Computed values

Calculations on CrVO3 in R3c, No. 161 (T = 300 K) with r²SCAN+U yield a lattice contribution to the thermal conductivity along a within one grain of size 100 nm of 16 W m-1 K-1, a lattice thermal conductivity along the b axis within a single 100 nm grain of 16 W m-1 K-1 and a c-axis κph within one 100 nm crystallite of 17 W m-1 K-1.

Calculations on Ca2Bi in I4/mmm, No. 139 (T = 300 K) with r²SCAN+rVV10 yield a lattice contribution to the thermal conductivity along a within one grain of size 100 nm of 2.2 W m-1 K-1, a lattice thermal conductivity along the b axis within a single 100 nm grain of 2.2 W m-1 K-1 and a c-axis κph within one 100 nm crystallite of 1.3 W m-1 K-1.

With r²SCAN+U, we obtain for InGeWO6 in P42nm, No. 102 (T = 600 K) a lattice contribution to the thermal conductivity along a within one grain of size 100 nm of 5.3 W m-1 K-1, a lattice thermal conductivity along the b axis within a single 100 nm grain of 5.3 W m-1 K-1 and a c-axis κph within one 100 nm crystallite of 4.8 W m-1 K-1.

Calculations on pseudowollastonite-type barium metagermanate (T = 300 K) with r2SCAN yield a lattice contribution to the thermal conductivity along a within one grain of size 100 nm of 1.4 W m-1 K-1, a lattice thermal conductivity along the b axis within a single 100 nm grain of 1.4 W m-1 K-1 and a c-axis κph within one 100 nm crystallite of 2.0 W m-1 K-1.

Calculations on BaHf(BO3)2 in R-3c, No. 167 (T = 300 K) with r2SCAN yield a lattice contribution to the thermal conductivity along a within one grain of size 100 nm of 2.1 W m-1 K-1, a lattice thermal conductivity along the b axis within a single 100 nm grain of 2.1 W m-1 K-1 and a c-axis κph within one 100 nm crystallite of 1.2 W m-1 K-1.

Calculations on CrVO4-type titanium(III) orthophosphate in Cmcm, No. 63 (T = 300 K) with r²SCAN+U yield a lattice contribution to the thermal conductivity along a within one grain of size 100 nm of 14 W m-1 K-1, a lattice thermal conductivity along the b axis within a single 100 nm grain of 8.7 W m-1 K-1 and a c-axis κph within one 100 nm crystallite of 11 W m-1 K-1.

Calculations on AlMoO3 in P21/m (at 600 K) with r²SCAN+U yield a lattice contribution to the thermal conductivity along a within one grain of size 100 nm of 6.6 W m-1 K-1, a lattice thermal conductivity along the b axis within a single 100 nm grain of 14 W m-1 K-1 and a c-axis κph within one 100 nm crystallite of 4.1 W m-1 K-1.

With r²SCAN+rVV10, we obtain for Ba2Ca2Sb2O in I4/mmm, No. 139 (T = 600 K) a lattice contribution to the thermal conductivity along a within one grain of size 100 nm of 1.6 W m-1 K-1, a lattice thermal conductivity along the b axis within a single 100 nm grain of 1.6 W m-1 K-1 and a c-axis κph within one 100 nm crystallite of 0.55 W m-1 K-1.